{"compound": "InBiTe2", "space_group": "R3m", "method": "mTASK", "hole effective mass mh* harmonically averaged over directions [m_e]": 0.145}
{"compound": "HgMgS2", "space_group": "P3m1", "method": "GGA-PBEsol", "hole effective mass mh* harmonically averaged over directions [m_e]": 0.300, "modulus of rigidity (Hill average) [GPa]": 16.14, "polycrystalline Young's modulus (Hill) [GPa]": 44.36, "second-order elastic constant C11 [GPa]": 82.85, "second-order elastic constant C12 [GPa]": 51.69}
{"compound": "ScAlTe₃", "space_group": "Cmc2₁, no. 36", "method": "TASK", "hole effective mass mh* harmonically averaged over directions [m_e]": 0.375}
{"compound": "RbK₂LaBr₆", "space_group": "R3, no. 146", "method": "LDA", "remark": "doubtful", "hole effective mass mh* harmonically averaged over directions [m_e]": 1.286}